First-principles data

Crystal	Method	Remark	Result
Nb(100)/cubic GeTe(100) junction	r²SCAN+rVV10	this method failed a lab check: work of separation	W<sub>sep</sub> 3.44 J m⁻²
I41/amd TiO2(112) on Fm-3m CaO(100)	r²SCAN+rVV10	-	W<sub>sep</sub> 0.395 J m⁻²; minimum distance across the interface d<sub>min</sub> 2.53 Å; dipole-induced potential shift at the interface 0.926 eV
tetragonal BaTiO<sub>3</sub>(110)/Bi<sub>2</sub>GeO<sub>5</sub>(110) junction	r²SCAN+rVV10	-	W<sub>sep</sub> 1.17 J m⁻²; minimum distance across the interface d<sub>min</sub> 2.11 Å; dipole-induced potential shift at the interface 0.0421 eV
KLaTe<sub>2</sub>(0001)/Te<sub>2</sub>O<sub>5</sub>(10-1) junction, coincidence cell 3	r²SCAN+rVV10	-	W<sub>sep</sub> 0.752 J m⁻²; minimum distance across the interface d<sub>min</sub> 2.56 Å; dipole-induced potential shift at the interface -3.41 eV
monoclinic HfZrO<sub>4</sub>(001) [ferroelectric hafnia (100)]/Ca<sub>2</sub>Sn(001) junction, coincidence cell 2	r²SCAN+rVV10	-	W<sub>sep</sub> 1.53 J m⁻²; minimum distance across the interface d<sub>min</sub> 2.18 Å; dipole-induced potential shift at the interface 0.711 eV
tetragonal PbTiO<sub>3</sub>(100)/BAs(110) junction	r²SCAN+rVV10	-	W<sub>sep</sub> 0.794 J m⁻²; minimum distance across the interface d<sub>min</sub> 1.40 Å; dipole-induced potential shift at the interface -0.920 eV
interface between AgMg(110) and C54-structured TiSi<sub>2</sub>(111)	r²SCAN+rVV10	-	W<sub>sep</sub> 1.57 J m⁻²; work of adhesion (limited to the metal's work of cohesion) 1.57 J m⁻²; Young's contact angle 64 deg; vertical distance across the interface 1.91 Å
Fm-3m KCl(100) on F-43m LuNiSb(100)	r²SCAN+rVV10	-	W<sub>sep</sub> 0.709 J m⁻²; minimum distance across the interface d<sub>min</sub> 2.63 Å; dipole-induced potential shift at the interface -2.56 eV
I4/mmm Ba3In2O6(001) on Fm-3m HfO2(111)	r²SCAN+rVV10	-	W<sub>sep</sub> 0.95 J m⁻²; minimum distance across the interface d<sub>min</sub> 2.09 Å; dipole-induced potential shift at the interface -2.92 eV
interface between Ti(0001) and NiSi<sub>2</sub>(110)	r²SCAN+rVV10	this method failed its lab check	W<sub>sep</sub> 4.25 J m⁻²; work of adhesion (limited to the metal's work of cohesion) 4.25 J m⁻²; Young's contact angle 40 deg
P21/m MoTe2(001) on Fm-3m SrS(100)	r²SCAN+rVV10	this method failed a lab check: work of separation	W<sub>sep</sub> 0.335 J m⁻²
Pd(001) on Ta3N5(110) (pseudobrookite structure)	r²SCAN+rVV10	this method failed its lab check	W<sub>sep</sub> 2.09 J m⁻²; work of adhesion (limited to the metal's work of cohesion) 2.09 J m⁻²; Young's contact angle 90 deg
ZnGa<sub>2</sub>O<sub>4</sub>(110)/Ag<sub>2</sub>SeO<sub>4</sub>(011) junction	r²SCAN+rVV10	-	W<sub>sep</sub> 1.18 J m⁻²; minimum distance across the interface d<sub>min</sub> 1.99 Å; dipole-induced potential shift at the interface 1.09 eV
PrMg(110)/Ca<sub>3</sub>GeO(121) junction	r²SCAN+rVV10	this method failed a lab check: work of separation	W<sub>sep</sub> 1.05 J m⁻²
Hf<sub>3</sub>Te<sub>2</sub>(001)/NaBr(100) junction	r²SCAN+rVV10	this method failed a lab check: work of separation	W<sub>sep</sub> 0.223 J m⁻²
P6/mmm VB2(10-12) on Pmmn Cu3Al(001)	r²SCAN+rVV10	-	W<sub>sep</sub> 3.25 J m⁻²; minimum distance across the interface d<sub>min</sub> 2.09 Å; ΔΦ (VB<sub>2</sub> relative to Cu<sub>3</sub>Al) -0.97 eV
Pm-3m LaPb3(110) on P42/mnm TaO2(100)	r²SCAN+rVV10	-	W<sub>sep</sub> 1.08 J m⁻²; minimum distance across the interface d<sub>min</sub> 2.35 Å; ΔΦ (LaPb<sub>3</sub> relative to TaO<sub>2</sub>) -1.19 eV
Mg(10-11)/SrAgP(10-10) junction	r²SCAN+rVV10	this method failed a lab check: work of separation	W<sub>sep</sub> 1.05 J m⁻²
hexagonal La(0001)/Ge<sub>2</sub>Sb<sub>2</sub>Te<sub>5</sub>(0001) junction	r²SCAN+rVV10	this method failed a lab check: work of separation	W<sub>sep</sub> 2.02 J m⁻²
Cr<sub>2</sub>AlC(0001)/Ca<sub>5</sub>P<sub>3</sub>O<sub>12</sub>F(0001) junction	r²SCAN+rVV10	this method failed a lab check: work of separation	W<sub>sep</sub> 0.65 J m⁻²
TaON(100)/monoclinic BiVO<sub>4</sub>(010) junction	r²SCAN+rVV10	-	W<sub>sep</sub> 1.90 J m⁻²; minimum distance across the interface d<sub>min</sub> 2.13 Å; dipole-induced potential shift at the interface 0.424 eV
Bi(0001)/Cu<sub>3</sub>Au(111) junction	r²SCAN+rVV10	-	W<sub>sep</sub> 1.16 J m⁻²; minimum distance across the interface d<sub>min</sub> 2.84 Å; ΔΦ (Bi relative to Cu<sub>3</sub>Au) -0.805 eV
Pmc21 AlGaN2(100) [wurtzite (11-20)] on Cmcm Ta3N5(110)	r²SCAN+rVV10	-	W<sub>sep</sub> 1.98 J m⁻²; minimum distance across the interface d<sub>min</sub> 1.86 Å; dipole-induced potential shift at the interface 0.267 eV
P21/m HfTe3(001) on P42/mnm SnO2(100)	r²SCAN+rVV10	this method failed a lab check: work of separation	W<sub>sep</sub> 0.350 J m⁻²
CaS(100)/PrOCl(001) junction	r²SCAN+rVV10	-	W<sub>sep</sub> 0.721 J m⁻²; minimum distance across the interface d<sub>min</sub> 2.72 Å; dipole-induced potential shift at the interface -0.562 eV
Fm-3m ErSb(100) on Fm-3m NiSi2(110)	r²SCAN+rVV10	-	W<sub>sep</sub> 1.19 J m⁻²; minimum distance across the interface d<sub>min</sub> 2.73 Å; ΔΦ (ErSb relative to NiSi<sub>2</sub>) -0.61 eV
Fm-3m Ar(110) on I-42d CuBS2(101)	r²SCAN+rVV10	-	W<sub>sep</sub> 0.176 J m⁻²; minimum distance across the interface d<sub>min</sub> 3.04 Å; dipole-induced potential shift at the interface -0.346 eV
V<sub>3</sub>Sb(110)/Ni<sub>3</sub>Ge(110) junction, coincidence cell 2	r²SCAN+rVV10	-	W<sub>sep</sub> 5.51 J m⁻²; minimum distance across the interface d<sub>min</sub> 2.15 Å; ΔΦ (V<sub>3</sub>Sb relative to Ni<sub>3</sub>Ge) -0.525 eV
Li(100)/ThN(100) junction	r²SCAN+rVV10	-	W<sub>sep</sub> 1.34 J m⁻²; minimum distance across the interface d<sub>min</sub> 2.00 Å; ΔΦ (Li relative to ThN) 0.511 eV
BeO(0001)A/CaAl<sub>4</sub>O<sub>7</sub>(100) junction, coincidence cell 2	r²SCAN+rVV10	-	W<sub>sep</sub> 1.94 J m⁻²; minimum distance across the interface d<sub>min</sub> 1.58 Å; dipole-induced potential shift at the interface 1.53 eV
TiTc(111)/As<sub>2</sub>Te<sub>3</sub>(001) junction	r²SCAN+rVV10	this method failed a lab check: work of separation	W<sub>sep</sub> 3.55 J m⁻²
P213 CoSi(111) on P41212 MgAs4(100)	r²SCAN+rVV10	this method failed a lab check: work of separation	W<sub>sep</sub> 1.93 J m⁻²